Computed values

FrBiF6 (space group R-3) / PET-MAD-S 1.6 (machine-learned potential) / unit cell volume (hexagonal axes, Z = 3): 449.2 Å³
Ti₂S (space group P6₃/mmc) / HISS / unit cell volume: 93.25 Å³ / number of atoms in the cell: 6 / volume per atom: 15.54 Å³
Rb4Cu2Mg5S8 (space group P-42m) / r²SCAN / unit cell volume: 459.4 Å³ / number of atoms in the cell: 19
PtPd₅Ta₄ (space group Cmmm) / rev-vdW-DF2 / unit cell volume: 319.9 Å³ / number of formula units Z: 2
RhTi (space group P-6m2) / PET-MAD-S 1.6 (machine-learned potential) / unit cell volume: 30.10 Å³ / number of formula units Z: 1
La5Sn3O (space group I4/mcm) / r2SCAN+rVV10 / unit cell volume (Z = 4): 1092 Å³ / volume per atom: 30.32 Å³
Al₇Ti₄B₂₄ (space group P6mm) / r²SCAN / unit cell volume: 302.4 Å³ / number of formula units Z: 1
Al₃AgZr₃Si₂ (space group P-62m) / PET-OMat-S (machine-learned potential) / unit cell volume: 157.6 Å³ / number of formula units Z: 1
lanthanum oxyiodide (space group R-3m) / r2SCAN+D4 / unit cell volume (hexagonal axes, Z = 6): 493.2 Å³
ordered Hf₀.₇₅Zr₀.₂₅N (space group C2/m) / MACE-MPA-0 (machine-learned potential) / unit cell volume: 188.8 Å³ / number of atoms in the cell: 16
CrNa₂RbO₃ (space group Pnma) / PBE+U / unit cell volume (28 atoms): 453.6 Å³ / volume per atom: 16.20 Å³
silica (space group P2₁/c) / non-SCC DFTB (tight binding) / unit cell volume: 319.3 Å³ / number of formula units Z: 8
Ta₃ScN₄ (space group Pm-3m) / r²SCAN / unit cell volume: 85.20 Å³ / number of formula units Z: 1
Ba4Nb3O10 (space group I4/mmm) / r²SCAN / unit cell volume: 501.5 Å³ / number of atoms in the cell: 34
Li₄B₃C₉ (space group Amm2) / r²SCAN / unit cell volume (Z = 2): 255.0 Å³
Co₂FeSi (space group Fm-3m) / GGA-PBEsol / unit cell volume: 170.5 Å³ / number of formula units Z: 4